Sr3RuO6 (space group C2/m, No. 12) | DFT-PBEsol | net spin moment 0.20 μB per atom
AgCd5 (space group Cm, No. 8) | DFT-r2SCAN | net spin moment 0.00 μB per atom
CaMgCo4 (space group F-43m, No. 216) | DFT (LDA) | net spin moment 0.78 μB per atom
CoOs3Si6 (space group P-4c2) | DFT-r2SCAN | net spin moment 0.06 μB per atom
ScTaGe (space group I4/mmm, No. 139) | DFT-r2SCAN | net spin moment 0.00 μB per atom
Co3(P2O7)2 (space group P-1, No. 2) | r2SCAN+U | net spin moment 0.00 μB per atom
Ni2PdPt9 (space group P4/mmm, No. 123) | DFT-r2SCAN | net spin moment 0.33 μB per atom
Li6MnFe(CO3)2(PO4)2 (space group Pm, No. 6) | r2SCAN+U | net spin moment 0.00 μB per atom
Cr3Au5 (space group Cmmm, No. 65), at 6 GPa | GAM (remark: not the ground state) | net spin moment 1.61 μB per atom
Rb2NaScBr6 (space group Fm-3m, No. 225) | r2SCAN+rVV10 | net spin moment 0.00 μB per atom
SrZrF6 (space group Cmme, No. 67) | r2SCAN+rVV10 | net spin moment 0.00 μB per atom
NaLaSb (space group P6_3/mmc, No. 194) | DFT-r2SCAN | net spin moment 0.00 μB per atom
InPuO4 (space group Cmmm, No. 65) | r2SCAN+U | net spin moment 0.00 μB per atom
Y2Si (space group P-62m, No. 189) | DFT-r2SCAN | net spin moment 0.66 μB per atom
Ni2CuAgN (space group P4/mmm, No. 123) | DFT-r2SCAN | net spin moment 0.05 μB per atom
MgMnVF6 (space group P4_2nm, No. 102) | r2SCAN+U | net spin moment 0.22 μB per atom